## tin platinum oxide SnPtO4 (space group Cmmm)
DFT-r2SCAN results
unit-cell volume (Z = 2): 138.0 Å³
volume per atom: 11.50 Å³

## zinc cadmium sulfide Zn2CdS3 (space group Cmc21)
Stillinger-Weber (force field) results
unit cell volume (24 atoms): 512.4 Å³

## cesium iron bromide Cs2FeBr6 (space group Fm-3m)
DFT-PBE results
unit cell volume: 1303 Å³
number of formula units Z: 4
volume per atom: 36.19 Å³

## SI (space group Aea2)
PET-OMAD-S+D3(BJ) (machine-learned potential) results
cell volume: 442.1 Å³
number of formula units Z: 8

## lithium scandium plutonium oxide Li2ScPuO6 (space group R3)
r²SCAN+U results
cell volume V (hexagonal axes, Z = 3): 336.9 Å³
volume per atom: 11.23 Å³

## Fr2LuAgI3Br3 (space group Fmm2)
OFR2 results
cell volume (Z = 4): 1506 Å³

## Mo3Cr (space group Immm)
DFT-PBEsol results
volume of the unit cell: 115.0 Å³
number of formula units Z: 2

## lutetium bismuth rhenium oxide LuBi2ReO8 (space group P1)
DFT-r2SCAN results
unit cell volume: 205.4 Å³
number of formula units Z: 1